Within r²SCAN, Ag5Al4 (P-1) (-0.75% uniaxial strain along [001]) is found to have a longest distance from Ag to its first shell of neighbours of 2.991 Å and a mean transverse strain of 0.253 %.